* BaSr<sub>7</sub>MnTi<sub>7</sub>O<sub>24</sub> in R3m: r²SCAN+U V<sub>zz</sub>(Ba) -0.60 ×10²¹ V/m², EFG asymmetry (Ba) 0.00, Ba quadrupolar coupling constant C<sub>Q</sub> (absolute value) 3.43 MHz, highest-frequency Ba NQR line 1.71 MHz, V<sub>zz</sub>(Mn) 0.101 ×10²¹ V/m², EFG asymmetry (Mn) 0.00
* HfSi in Fm-3m: DFT-PBEsol heat of formation -0.60 eV/atom [measured: HfSi (Pnma): formation enthalpy = -34 kcal/mol, or -0.737 eV/atom (298 K, listed as formation energy)]
* YRhAg<sub>2</sub> in I4/mmm: DFT-r2SCAN average Bader charge of Y 1.65 e, average Bader charge of Rh -0.96 e, average Bader charge of Ag -0.35 e
* GaCrTeO6 in P42nm, at 600 K: r²SCAN+U ω at 50% κ<sub>ph</sub> accumulation 93 1/cm, ω at 90% κ<sub>ph</sub> accumulation 201 1/cm
* Zn4Al3 in P-1: DFT-r2SCAN unscreened plasma energy of the conduction electrons 11.32 eV, minimum Drude plasma frequency over polarization directions 10.72 eV, lowest plasmon energy ħω_pl 14.19 eV, LSPR quality factor −ε′/ε″ (λ = 633 nm) 0.87, solar absorptance of an opaque sample 12 %, light transmittance τ<sub>v</sub> of a 10 nm layer 12 %
* LaSeS in I4/mmm: DFT-r2SCAN optical dielectric constant (real part, 633 nm) 0.78, ε<sub>2</sub> at 633 nm 1.5
* stannite-type Cu<sub>2</sub>CdSiTe<sub>4</sub>: N12-SX calculated maximum bandgap in the neighbourhood of the Fermi energy 1.291 eV, calculated energy separation between the highest filled and lowest empty states 1.291 eV
* pyrochlore Sc2Si2O7 in Fd-3m, Al on Si's site, in the growth that favours it most: r²SCAN with HSE06 band edges (remark: further charges may be stable) defect formation energy E^f for a mid-gap Fermi level -0.41 eV
* SrZrN<sub>2</sub> in R-3m: DFT-r2SCAN net spin moment 0.00 μB/atom
* K<sub>4</sub>Mn<sub>3</sub>F<sub>10</sub> in I4/mmm: r²SCAN+U antiferromagnetic transition temperature 65 K, T<sub>MF</sub> 113 K, T<sub>CW</sub> -120 K, width of the magnon spectrum 12 meV, largest spin-wave velocity 4.5 km/s
* Ni2Pt3Ag in P-3m1: DFT-r2SCAN DOS at E<sub>F</sub> with SOC 0.66 per eV per atom
* HgP2 in R3m: r²SCAN+rVV10 effective mass of electrons in the (001) plane 0.19 m_0, electron effective mass along the c axis 0.36 m_0
* V<sub>2</sub>RuIr in Immm: DFT-r2SCAN 3d-projected local density of states at the Fermi level per eV per vanadium atom 0.54, 4d-projected local density of states at the Fermi level per eV per ruthenium atom 0.35, 5d-projected local density of states at the Fermi level per eV per iridium atom 0.19
* FeNi5 in Cmmm: DFT-r2SCAN cell volume per atom 10.7 Å³/atom
* PdNi<sub>2</sub>Zn in P4/mmm: DFT-PBEsol (remark: without LO-TO splitting) maximum zone-center phonon frequency (no LO-TO splitting) 261 1/cm
* MnOF in C2/m, at 300 K: r²SCAN+U κ<sub>lat</sub> 16 W/m-K, lattice thermal conductivity without isotope scattering 16 W/m-K, κ<sub>lat</sub> (grain size 100 nm) 11 W/m-K, phonon thermal diffusivity 5.4 mm²/s, volumetric heat capacity at constant volume 2.92 MJ/(m³ K), heat-capacity-weighted relative anharmonic linewidth (% of phonon frequency) 1.7